Simulation summary

compound & space group & theory & result \\
\hline
Be$_2$CuNi$_3$Si$_2$ & P-4m2 & r²SCAN & unit cell volume 80.16 Å³; number of formula units Z 1 \\
L21 GaNi$_2$Mn & - & PET-OMat-S (machine-learned potential) & unit cell volume 193.9 Å³; number of atoms in the cell 16; volume per atom 12.12 Å³ \\
MgNi2O3 & P4/mmm & HSE06 & unit cell volume 218.9 Å³; number of atoms in the cell 24; volume per atom 9.120 Å³ \\
Ga$_4$NPAs$_2$ & I-42m & PBEsol & unit cell volume 298.6 Å³; number of atoms in the cell 16 \\
SnZrO$_4$ & Cmmm & r²SCAN & unit cell volume (Z = 2) 150.2 Å³; volume per atom 12.52 Å³ \\
CoO$_2$H$_2$ & Fdd2 & r²SCAN & unit cell volume 364.0 Å³; number of atoms in the cell 40; volume per atom 9.100 Å³ \\
AlP$_3$O$_9$ & C2/c & r²SCAN & unit cell volume (Z = 4) 610.5 Å³ \\
Ir$_5$TiSc$_4$ & P4/mmm & r2SCAN+D3(BJ) & unit cell volume (Z = 1) 160.2 Å³ \\